PBE0 run on A-lanthanum oxide, (V_O + V_La) complex finished: metastable transition level (3−/4−) above Ev = 5.67 eV
DFT (r2SCAN) run on pyrite-type tin dioxide (Pa-3, No. 205), T = 300 K finished: median free path of the heat carriers = 47 nm, median vg of heat-carrying phonons = 3.4 km s⁻¹, median lifetime of the phonons responsible for heat conduction = 13 ps
DFT (r2SCAN) run on monoclinic La3Mg7Pt4 intermetallic (C2/m, No. 12) finished: incompressibility = 69 GPa
HSE06 with spin–orbit coupling run on monoclinic Hg3TeSe2 (Cc, No. 9) finished: ni at 300 K = 1.3e+18 cm^-3, ni at 600 K = 4.5e+18 cm^-3, ni at 900 K = 9.6e+18 cm^-3
r2SCAN+rVV10 run on monoclinic C2H10N2O6P2Zn2 (P2_1/c, No. 14) finished: shear modulus G = 13.3 GPa, Young modulus = 35.0 GPa, transverse contraction ratio = 0.32, crystal density = 2.46 g cm⁻³, bulk modulus (K) = 24.5 GPa, universal anisotropy factor AU = 4.1
r2SCAN+rVV10 with HSE06 band edges run on rhombohedral indium monotelluride (R3m, No. 160), Se_Te center, at (0, 0, 0.28) on Wyckoff site 3a, growth optimized to form this defect finished: defect formation energy ΔHD,q (q = 0, EF = EV) = 0.08 eV, defect formation energy ΔHD,q (q = -2, EF = EV) = 2.65 eV
optB86b-vdW run on tetragonal YSbTe4 (P4mm, No. 99) finished: ΔHf = -0.64 eV per atom
DFT (r2SCAN) run on hexagonal Y3AgCd3Ga2 intermetallic (P-62m, No. 189) finished: wavelength of the dip in reflectivity = 740 nm, dip reflectance = 49 %
DFT (r2SCAN) run on orthorhombic Ga2InAsSb2 (Imm2, No. 44), +4.5% uniaxial strain parallel to [001] finished: lowest zone-centre optic mode frequency (negative when imaginary) = 47.59 cm^-1
r2SCAN+rVV10 run on C4H14Cl4HgN2 (P21/c) finished: mh* (DOS) = 2.9 m0, valence band effective density of states Nv at 300 K = 1.2e+20 cm^-3, VB1–VB2 splitting = 0.00 eV
DFT (PBEsol) run on orthorhombic lanthanum niobium zirconium oxide La4NbZrO10 (Amm2, No. 38) finished: R(589 nm) = 11.20 %, index of refraction at 589 nm = 1.987, extinction coefficient k at 589 nm = 0.169, index of refraction at 193 nm = 2.172, extinction coefficient k at 193 nm = 1.157
r2SCAN+rVV10 run on tetragonal strontium tungstate (112)/trigonal lanthanum oxide (0001) finished: work per unit area to separate the interface into two free surfaces = 1.18 J m-2, closest atomic contact across the interface = 2.16 Å, interface dipole potential step ΔV = 0.73 eV